Crystal	Space group	Case	Method	Result
CsGaS<sub>2</sub>-mC16	-	evaluated at temperature T = 300 K	r2SCAN+rVV10	median speed (heat carriers along the worst direction) 1.1 km/s; median lifetime (heat carriers along the worst direction) 7.9 ps
stibivanite-2O (VSb<sub>2</sub>O<sub>5</sub>)	-	evaluated at temperature T = 600 K	r2SCAN+U	median speed (heat carriers along the best direction) 1.9 km/s; median lifetime (heat carriers along the best direction) 2.4 ps
MgZrN<sub>2</sub>	Pnma	evaluated at temperature T = 600 K	r2SCAN	median speed (heat carriers along the worst direction) 3.0 km/s; median lifetime (heat carriers along the worst direction) 16 ps
Li<sub>4</sub>SrN<sub>2</sub>	I4<sub>1</sub>/amd	evaluated at temperature T = 300 K	r2SCAN	median speed (heat carriers along the best direction) 3.1 km/s; median lifetime (heat carriers along the best direction) 2.8 ps
Ca<sub>2</sub>Ga<sub>2</sub>O<sub>2</sub>Se<sub>3</sub>	P-3m1	evaluated at temperature T = 600 K	r2SCAN+rVV10	median speed (heat carriers along the best direction) 2.0 km/s; median lifetime (heat carriers along the best direction) 9.3 ps
K<sub>2</sub>Al(SO<sub>4</sub>)F<sub>3</sub>	Pbcn	evaluated at temperature T = 300 K	r2SCAN	median speed (heat carriers along the best direction) 2.4 km/s; median lifetime (heat carriers along the best direction) 0.87 ps
Al<sub>2</sub>Se<sub>2</sub>S	Imm2	evaluated at temperature T = 600 K	r2SCAN+rVV10	median speed (heat carriers along the best direction) 2.1 km/s; median lifetime (heat carriers along the best direction) 11 ps
BaLaCuTe<sub>3</sub>	Pnma	evaluated at temperature T = 300 K	r2SCAN+rVV10	median speed (heat carriers along the worst direction) 1.2 km/s; median lifetime (heat carriers along the worst direction) 18 ps
ordered HfSe<sub>1.5</sub>S<sub>0.5</sub>	P-3m1	evaluated at temperature T = 300 K	r2SCAN+rVV10	median speed (heat carriers along the best direction) 2.2 km/s; median lifetime (heat carriers along the best direction) 30 ps
Ba2RuO2Se2	C2/m	at 600 K	r2SCAN	median speed (heat carriers along the best direction) 1.4 km/s; median lifetime (heat carriers along the best direction) 4.1 ps
FeBr3	R-3	at 300 K	r2SCAN+U+rVV10	median speed (heat carriers along the worst direction) 1.3 km/s; median lifetime (heat carriers along the worst direction) 17 ps
BaCr(PO<sub>4</sub>)<sub>2</sub>	C2/m	evaluated at temperature T = 600 K	r2SCAN+U	median speed (heat carriers along the worst direction) 2.0 km/s; median lifetime (heat carriers along the worst direction) 3.5 ps
PtInF6	P-1	at 300 K	r2SCAN	median speed (heat carriers along the best direction) 2.0 km/s; median lifetime (heat carriers along the best direction) 6.3 ps
AgNiFeF<sub>6</sub>	P-31c	evaluated at temperature T = 300 K	r2SCAN+U	median speed (heat carriers along the best direction) 1.5 km/s; median lifetime (heat carriers along the best direction) 3.8 ps
BaNb<sub>2</sub>O<sub>6</sub> (barium metaniobate)	Pbam	evaluated at temperature T = 300 K	r2SCAN	median speed (heat carriers along the best direction) 3.8 km/s; median lifetime (heat carriers along the best direction) 0.83 ps
CaMo<sub>2</sub>O<sub>4</sub>	Pmmn	evaluated at temperature T = 300 K	r2SCAN+U	median speed (heat carriers along the worst direction) 2.4 km/s; median lifetime (heat carriers along the worst direction) 15 ps